Simulation summary

r2SCAN run on BaSrMo2O8 (I-4m2) finished: second-order elastic constant C11 = 112 GPa, second-order elastic constant C12 = 20.7 GPa, second-order elastic constant C13 = 35.9 GPa, second-order elastic constant C33 = 144 GPa, second-order elastic constant C44 = 17.7 GPa, second-order elastic constant C66 = 2.2 GPa
r²SCAN+rVV10 run on FeCrTe4 (P2/m) finished: second-order elastic constant C44 = 19.8 GPa, second-order elastic constant C55 = 11.3 GPa, second-order elastic constant C66 = 11.3 GPa, second-order elastic constant C15 = 0.9 GPa, second-order elastic constant C25 = 8.0 GPa, second-order elastic constant C35 = -8.7 GPa
r2SCAN run on Cr2NiPt6 (Fmmm) finished: second-order elastic constant C44 = 118 GPa, second-order elastic constant C55 = 151 GPa, second-order elastic constant C66 = 106 GPa
r2SCAN run on Y2Ni2In (P4/mbm) finished: second-order elastic constant C11 = 127 GPa, second-order elastic constant C12 = 70.1 GPa, second-order elastic constant C13 = 69.3 GPa, second-order elastic constant C33 = 116 GPa, second-order elastic constant C44 = 50.6 GPa, second-order elastic constant C66 = 45.6 GPa
r2SCAN run on KZn(BH4)3 (R3) finished: second-order elastic constant C15 = -0.2 GPa
r2SCAN run on LiBa3Ru2O9 (Cmcm) finished: second-order elastic constant C44 = 32.3 GPa, second-order elastic constant C55 = 34.4 GPa, second-order elastic constant C66 = 50.8 GPa
r2SCAN run on MgSn(AsO4)2 (C2/m) finished: second-order elastic constant C11 = 108 GPa, second-order elastic constant C12 = 71.1 GPa, second-order elastic constant C13 = 37.2 GPa, second-order elastic constant C22 = 256 GPa, second-order elastic constant C23 = 43.3 GPa, second-order elastic constant C33 = 117 GPa
r2SCAN run on Dy3Au3Sb4 (I-43d) finished: second-order elastic constant C11 = 145 GPa, second-order elastic constant C12 = 60.4 GPa, second-order elastic constant C44 = 44.9 GPa